Q: What does GGA-PBEsol give for SnPbGe4 [Imm2]?
A: The ΔE_f is 0.13 eV/atom.

Q: What does r²SCAN+U give for Cu4AgNa3O8 [P2/m]?
A: The net magnetization is 0.00 μ_B/atom.